Computed values

compound  space group  method  remark  heat of formation [eV/atom]
Rh2Zn6Ga  #12  r2SCAN  -  -0.32
ScPtZn2  #225  vdW-DF3-opt1  doubtful: it includes the strain energy of another functional's geometry  -0.70